Simulation summary

Compound & Symmetry & System & Theory & Result \\
\hline
Ba$_{4}$NbTaO$_{9}$ & P6$_{3}$/m & statistically disordered mixed crystal & DFT-HSE06 & bandgap calculated with spin–orbit coupling (SOC) 5.32 eV; calculated bowing constant of the band gap 0.25 eV \\
monoclinic Sr$_{3}$Pd$_{2}$Sb$_{4}$ & C2/m & - & r2SCAN+rVV10 & bandgap calculated with spin–orbit coupling (SOC) 0.00 eV \\
ScTi2TaC4 & I4/mmm & - & DFT-HSE06 & bandgap calculated with spin–orbit coupling (SOC) 0.00 eV \\
orthorhombic AgAuP$_{4}$ & Cmmm & - & DFT-HSE06 & bandgap calculated with spin–orbit coupling (SOC) 0.00 eV \\
Pt5InP & P4/mmm & - & DFT-HSE06 & bandgap calculated with spin–orbit coupling (SOC) 0.00 eV \\
orthorhombic V$_{6}$WCr & Cmmm & - & DFT-r2SCAN & bandgap calculated with spin–orbit coupling (SOC) 0.00 eV \\
tetragonal Ca$_{3}$YSn$_{12}$ & P4/mmm & - & DFT-r2SCAN & bandgap calculated with spin–orbit coupling (SOC) 0.00 eV \\
Y2Pd9Sb & P4/mmm & - & DFT-r2SCAN & bandgap calculated with spin–orbit coupling (SOC) 0.00 eV \\
Sr$_{0.7}$Ba$_{2.3}$V$_{2}$O$_{8}$ & R$\bar{3}$m & statistically disordered mixed crystal & DFT-HSE06 & bandgap calculated with spin–orbit coupling (SOC) 5.34 eV; calculated direct band gap 5.58 eV; calculated bowing constant of the band gap 0.06 eV \\
orthorhombic Y$_{3}$Cu$_{4}$Sn$_{2}$Si$_{2}$ & Immm & - & DFT-r2SCAN & bandgap calculated with spin–orbit coupling (SOC) 0.00 eV \\
La0.625Y0.375VO4 & I41/amd & random alloy & DFT-HSE06 & bandgap calculated with spin–orbit coupling (SOC) 4.53 eV; calculated bowing constant of the band gap 0.15 eV \\
hexagonal Zn$_{3}$Ga$_{3}$Sn & P6$_{3}$/mmc & - & DFT-r2SCAN & bandgap calculated with spin–orbit coupling (SOC) 0.00 eV \\
Sc$_{0.5}$Bi$_{0.5}$VO$_{4}$ & I4$_{1}$/amd & statistically disordered mixed crystal & DFT-HSE06 & bandgap calculated with spin–orbit coupling (SOC) 3.87 eV \\
Sc12Ni5Sn & Immm & - & DFT-r2SCAN & bandgap calculated with spin–orbit coupling (SOC) 0.00 eV \\
Y2PtN2 & I4/mmm & - & DFT-HSE06 & bandgap calculated with spin–orbit coupling (SOC) 0.00 eV \\
orthorhombic Pt$_{2}$Cu$_{2}$P & Ccc2 & - & DFT-r2SCAN & bandgap calculated with spin–orbit coupling (SOC) 0.00 eV \\